MACE-MPA-0 (machine-learned potential) gives Li4MgCdO4 (C2/m) a cell volume V of 228.4 Å³ and a number of formula units Z of 2.
PBEsol predicts that Ru3Ga (I4/mmm, #139) has a unit cell volume of 107.8 Å³, a number of formula units Z of 2 and a volume per atom of 13.47 Å³.
MACE-MPA-0 (machine-learned potential) gives GaAl2P3 (P3m1) a cell volume V of 124.7 Å³, a number of formula units Z of 1 and a volume per atom of 20.78 Å³.
r²SCAN predicts that CsCuCdSe2 (Cmme, #67) has a unit cell volume (20 atoms) of 600.8 Å³.